Compound	Space group	Theory	Result	measured
monoclinic TeZr2	C2/m	DFT-r2SCAN	ΔE_hull 94 meV per atom; cohesive energy 5.20 eV atom⁻¹; D(EF) 0.49 per eV per atom; band-structure Sommerfeld coefficient γ_band 3.45 mJ/(mol K²); density 7.34 g/cm3; formation energy per atom including spin-orbit coupling -0.642 eV atom⁻¹	-
CoIr	P4/mmm	DFT-r2SCAN	ΔE_hull 67 meV per atom; cohesive energy 5.86 eV atom⁻¹; D(EF) 0.96 per eV per atom; band-structure Sommerfeld coefficient γ_band 4.54 mJ/(mol K²); density 16.51 g/cm3; formation energy per atom including spin-orbit coupling 0.058 eV atom⁻¹	-
Nb2WSe6	C2/m	r²SCAN+rVV10	ΔE_hull 88 meV per atom; cohesive energy 5.03 eV atom⁻¹; D(EF) 0.30 per eV per atom; band-structure Sommerfeld coefficient γ_band 6.30 mJ/(mol K²); density 7.09 g/cm3; formation energy per atom including spin-orbit coupling -0.784 eV atom⁻¹	-
monoclinic Pt2Rh3Ru2	C2/m	DFT-r2SCAN	ΔE_hull 37 meV per atom; cohesive energy 5.76 eV atom⁻¹; D(EF) 1.14 per eV per atom; band-structure Sommerfeld coefficient γ_band 18.76 mJ/(mol K²); density 15.18 g/cm3; formation energy per atom including spin-orbit coupling -0.007 eV atom⁻¹	-
monoclinic Ca8Ir2Pt	Cm	DFT-r2SCAN	ΔE_hull 77 meV per atom; cohesive energy 3.72 eV atom⁻¹; D(EF) 0.61 per eV per atom; band-structure Sommerfeld coefficient γ_band 15.8 mJ/(mol K²); density 4.72 g/cm3; formation energy per atom including spin-orbit coupling -0.359 eV atom⁻¹	-
hexagonal SnSe (tin(II) selenide)	P63/mmc	r²SCAN+rVV10	ΔE_hull 117 meV per atom; cohesive energy 3.45 eV atom⁻¹; D(EF) 0.17 per eV per atom; band-structure Sommerfeld coefficient γ_band 0.82 mJ/(mol K²); density 6.05 g/cm3; formation energy per atom including spin-orbit coupling -0.351 eV atom⁻¹	SnSe (Pnma): cohesive energy 619 kJ/mol (heats of formation), formation enthalpy -21.7 kcal/mol (298 K, hot-zone calorimetry); SnSe (orthorhombic distorted rock salt, Pnma): density 6.18 g/cm³ (300 K)
orthorhombic GaNbO4 (gallium orthoniobate)	Pnc2	DFT-r2SCAN	molar heat capacity at constant volume at 50 K 12.0 J/(mol K); molar heat capacity at constant volume at 100 K 39.6 J/(mol K); molar heat capacity at constant volume at 200 K 85.8 J/(mol K); molar heat capacity at constant volume at 298 K 111.0 J/(mol K); molar heat capacity at constant volume at 600 K 137.4 J/(mol K); molar heat capacity at constant volume at 1000 K 145.2 J/(mol K)	-
rhombohedral Mn3O24P6V	R3	DFT-r2SCAN	ΔE_hull 56 meV per atom; cohesive energy 5.19 eV atom⁻¹; D(EF) 0.42 per eV per atom; band-structure Sommerfeld coefficient γ_band 34.0 mJ/(mol K²); density 3.20 g/cm3	-
ZrNi2In5	I4/mmm	PBEsol+DMFT	coefficient of the T-linear term in the electronic heat capacity 8.192 mJ/(mol K²)	-
cubic AuGaNi2	Fm-3m	PBEsol+DMFT	coefficient of the T-linear term in the electronic heat capacity 7.140 mJ/(mol K²)	-
tetragonal GeHf2Sb3	P-4m2	r²SCAN, quasi-harmonic to first order, at constant pressure, with the electrons' part, if any	heat capacity at constant pressure at room temperature (r2SCAN) 148.8 J/(mol K)	-
tetragonal CoNi8	I4/mmm	DFT-r2SCAN	molar heat capacity at constant volume at 50 K 27.9 J/(mol K); molar heat capacity at constant volume at 100 K 109.8 J/(mol K); molar heat capacity at constant volume at 200 K 183.6 J/(mol K); molar heat capacity at constant volume at 298 K 204.3 J/(mol K); molar heat capacity at constant volume at 600 K 219.6 J/(mol K); molar heat capacity at constant volume at 1000 K 222.3 J/(mol K)	-